DFT results

Calculations on the silicon self-interstitial in 9R perovskite BaSiO3 with r²SCAN with HSE06 band edges (remark: further charges may be stable) yield a transition level above valence band (+4/+2) of 1.66 eV, a transition level below conduction band (+4/+2) of 3.65 eV, a transition level above valence band (+2/+1) of 3.96 eV, a transition level below conduction band (+2/+1) of 1.35 eV, a transition level above valence band (+1/0) of 4.14 eV and a transition level below conduction band (+1/0) of 1.17 eV.
With r2SCAN, we obtain for monoclinic Ni4RuPt3 (space group C2/m, monoclinic) a plasma frequency of 5.12 eV, a rms Fermi velocity of 3.24 ×10⁵ m/s, a resistivity times mean free path of 8.23 ×10⁻¹⁶ Ω m², a lowest plasma frequency of 4.88 eV, a highest plasma frequency of 5.29 eV and a resistivity times mean free path along best axis of 7.69 ×10⁻¹⁶ Ω m².
Calculations on monoclinic Bi3S4 (space group C2/m, monoclinic) with r²SCAN+rVV10 yield an elastic constant (C46) of -0.5 GPa.
Calculations on hexagonal Ni2Zn3In (space group P6/mmm, hexagonal) with r2SCAN yield a mean interband ε2 from 800 to 2500 nm of 15.
With r²SCAN+rVV10, we obtain for monoclinic Ag2NCl3 (space group C2/m, monoclinic) a field gradient Vzz (N) of -10.5 ×10²¹ V/m², a field gradient's asymmetry (N) of 0.00, a quadrupole coupling size (N) of 5.18 MHz and a highest NQR line (N) of 3.89 MHz.
Calculations on the monoclinic Sc2S3 (20-1) surface (space group C2/m, monoclinic) with r2SCAN yield a surface energy of 0.43 J/m².
With r2SCAN, we obtain for Cd5ZnO6 (space group C2/m) a mean Bader charge (Cd) of 1.25 e, a mean Bader charge (Zn) of 1.31 e and a mean Bader charge (O) of -1.26 e.
With r²SCAN+rVV10, we obtain for trigonal Nb3Te4Se2 (space group P3m1, trigonal) a largest spin moment within a sphere of 0.58 μB.